Crystal, Space group, System, Functional, Remark, Result
Ba2YTaO6, Fm-3m, "Ti on Ta's site, in the growth that favours it most", r2SCAN with HSE06 band edges, "The perfect crystal gains by a distortion that a defect or a carrier set off in another calculation, so it is probably unstable at 0 K, and these numbers are for the undistorted form", formation energy with Fermi level in mid gap -0.50 eV
TiPdAs, P-62m, -, r2SCAN, -, magnetic moment 0.00 μB/atom
C2CuK2O6, "Fdd2, orthorhombic", at a pressure of 9 GPa, PBEsol, -, largest spin moment on one atom 0.588 μB
AuKS3, "C2/c, monoclinic", -, r2SCAN+rVV10, -, formation energy -0.51 eV/atom
Al2CoFe(110), "Fm-3m, cubic", 4.0-Å-thick slab, PBEsol, -, magnetic moment 0.66 μB/atom
Li2PtCl6, Pnnm, -, r2SCAN, -, energy above hull 24 meV/atom; cohesive energy 3.14 eV/atom; density 3.60 g/cm³; formation energy with spin-orbit coupling -1.299 eV/atom
Ca4Cu4Si3, "Cmcm, orthorhombic", -, r2SCAN, -, volume 19.7 Å³/atom
Ni15IrZn4, P4/mmm, -, r2SCAN, -, mean Bader basin volume (Ni) 11.0 Å³; mean Bader basin volume (Ir) 15.8 Å³; mean Bader basin volume (Zn) 10.5 Å³